According to r²SCAN+rVV10 shifted to the HSE06 gap, C24H20N2O6 (space group P-1) has an index of refraction at 589 nm for light polarized 48° from the c-axis of 1.51, a refractive index for 589 nm light polarised at an angle of 35° to the b-axis of 1.99 and a real part of the refractive index at 589 nm with the electric field 33° off the a axis of 2.11.